Calculations on monoclinic RbIn3S5(101) surface (P2/m) (outermost layer a half layer of Rb, subsurface Rb and S, from the bulk band edges) with r²SCAN+rVV10 yield a surface ionization potential of 4.65 eV. Calculations on the (11-3) surface of NaNd2IrO6 (P21/c) (ending in O over 2 O, from the bulk band edges) with r²SCAN (remark: 4f levels left out) yield a surface ionization potential of 4.53 eV. With LDA, we obtain for a film with its surfaces parallel to the (010) planes of Li2TlCl3 (around 8 Å in thickness, indices relative to the ordered structure's axes, outermost Tl exchanged for Cs) an ionization potential of 5.97 eV. With HSE, we obtain for monoclinic LaCuTeS(11-1) surface (P21/c) (outermost layer Te, subsurface Cu, from the bulk band edges) a surface ionization potential of 5.10 eV. With r²SCAN+rVV10, we obtain for a (001)-oriented surface of orthorhombic selenium(IV) oxide (SeO2) (P212121) (outermost layer O, subsurface Se, from the bulk band edges) a surface ionization potential of 8.61 eV. With HSE, we obtain for tetragonal BaSrHf2O6(110) surface (I-42m) (outermost layer O, subsurface Hf2O2, from the bulk band edges) a surface ionization potential of 6.47 eV. With TASK, we obtain for tetragonal Na4UO5(001) surface (I4/m) (film thickness 4.6 Å) a surface ionization potential of 4.08 eV. With HSE, we obtain for the (001) surface of Rb3NaTiO4 (P21/c) (ending in Rb over O, Rb and RbNa, from the bulk band edges) a surface ionization potential of 4.30 eV. With r²SCAN, we obtain for tetragonal Np(P2S6)2(110) surface (I41/a) (outermost layer S, subsurface 2 S, S, P, P and S, from the bulk band edges) a surface ionization potential of 6.68 eV. With r²SCAN+rVV10, we obtain for orthorhombic CdSnAsP(110) surface (I212121) (outermost layer CdSnP2, subsurface CdSnAs2, from the bulk band edges) a surface ionization potential of 5.21 eV. Calculations on triclinic BaSi7P10(01-1) surface (P1) (outermost layer P, subsurface Si and P, from the bulk band edges) with r²SCAN yield a surface ionization potential of 4.89 eV. Calculations on triclinic CuZn2(AsO4)2(11-1) surface (P-1) (outermost layer O, subsurface O and ZnO, from the bulk band edges) with HSE yield a surface ionization potential of 9.65 eV.